Calculations on CoRhGa2 (Fm-3m) with r²SCAN yield a volume of 12.8 Å³/atom. With r2SCAN+rVV10, we obtain for orthorhombic AlPSeZn (Pmn21, No. 31) a volume of 21.3 Å³/atom.